[r2SCAN + SOC] Ba3 In2 O6 (No. 139): intrinsic conductivity per unit relaxation time (σ/τ) at T = 900 K = 0.0017 ×10¹⁸ per Ω m s
[r2SCAN + SOC] Cu2 Mg1 Sn1 Te4 (No. 121) (remark: The undoped crystal's own electrons and holes change the coefficient by 10 μV/K or more up to 10¹⁹ per cm³ at 600 K and up to 10²⁰ at 900 K, and the second set's often at heavier doping and lower temperature too. Those values, of which some even have their sign reversed, hang on the gap, and on giving electrons and holes the same relaxation time. r2SCAN usually makes a gap too narrow. HSE06 gives these bands a gap of 0.75 eV): σaa/τ at zero doping and T = 300 K = 0.010 ×10¹⁸ per Ω m s, σaa/τ at zero doping and T = 600 K = 0.37 ×10¹⁸ per Ω m s, σaa/τ at zero doping and T = 900 K = 1.6 ×10¹⁸ per Ω m s, intrinsic σ/τ along c at 300 K = 0.0095 ×10¹⁸ per Ω m s, intrinsic σ/τ along c at 600 K = 0.32 ×10¹⁸ per Ω m s, intrinsic σ/τ along c at 900 K = 1.3 ×10¹⁸ per Ω m s
[HSE06 + SOC] Ag2 Pd1 S1 (No. 63): σaa/τ at zero doping and T = 300 K = 26 ×10¹⁸ per Ω m s, σaa/τ at zero doping and T = 600 K = 25 ×10¹⁸ per Ω m s, σaa/τ at zero doping and T = 900 K = 25 ×10¹⁸ per Ω m s, undoped conductivity σ along lattice vector b divided by scattering time τ at 300 K = 50 ×10¹⁸ per Ω m s, undoped conductivity σ along lattice vector b divided by scattering time τ at 600 K = 52 ×10¹⁸ per Ω m s, undoped conductivity σ along lattice vector b divided by scattering time τ at 900 K = 56 ×10¹⁸ per Ω m s
[r2SCAN + SOC] Ag1 Cu2 P1 S4 (No. 31): σaa/τ at zero doping and T = 900 K = 0.00047 ×10¹⁸ per Ω m s, undoped conductivity σ along lattice vector b divided by scattering time τ at 900 K = 0.00027 ×10¹⁸ per Ω m s, intrinsic σ/τ along c at 900 K = 0.00034 ×10¹⁸ per Ω m s
[HSE06 + SOC] O1 Se1 Te1 (No. 11): intrinsic conductivity per unit relaxation time (σ/τ) at T = 900 K = 0.00011 ×10¹⁸ per Ω m s
[HSE06 + SOC] Co1 Ta1 Te2 (No. 156): intrinsic conductivity per unit relaxation time (σ/τ) at T = 600 K = 0.014 ×10¹⁸ per Ω m s, intrinsic conductivity per unit relaxation time (σ/τ) at T = 900 K = 0.26 ×10¹⁸ per Ω m s
[r2SCAN + SOC] calcium-intercalated graphite (CaC6) (remark: The undoped crystal's own electrons and holes change the coefficient by 10 μV/K or more up to 10²¹ per cm³ at 300 K, up to 10²¹ at 600 K and up to 10²¹ at 900 K, and the second set's often at heavier doping and lower temperature too. Those values, of which some even have their sign reversed, hang on the overlap, and on giving electrons and holes the same relaxation time. r2SCAN can close a real gap. HSE06 gives these bands no gap): intrinsic conductivity per unit relaxation time (σ/τ) at T = 300 K = 740 ×10¹⁸ per Ω m s, intrinsic conductivity per unit relaxation time (σ/τ) at T = 600 K = 740 ×10¹⁸ per Ω m s, intrinsic conductivity per unit relaxation time (σ/τ) at T = 900 K = 730 ×10¹⁸ per Ω m s
[HSE06 + SOC] Ba3 Se8 V2 (No. 166): σaa/τ at zero doping and T = 900 K = 0.0021 ×10¹⁸ per Ω m s, intrinsic σ/τ along c at 900 K = 0.00037 ×10¹⁸ per Ω m s
[HSE06 + SOC] SrAu2SnS4 (I222): intrinsic conductivity per unit relaxation time (σ/τ) at T = 900 K = 0.00035 ×10¹⁸ per Ω m s
[r2SCAN + SOC] Ag2S (Cmcm): σaa/τ at zero doping and T = 900 K = 0.0022 ×10¹⁸ per Ω m s, undoped conductivity σ along lattice vector b divided by scattering time τ at 900 K = 0.0017 ×10¹⁸ per Ω m s, intrinsic σ/τ along c at 900 K = 0.00091 ×10¹⁸ per Ω m s
[HSE06 + SOC] CuHgInTe3 (Cm): σ3/τ (undoped, 300 K) = 0.00099 ×10¹⁸ per Ω m s, σ3/τ (undoped, 600 K) = 0.077 ×10¹⁸ per Ω m s, σ3/τ (undoped, 900 K) = 0.40 ×10¹⁸ per Ω m s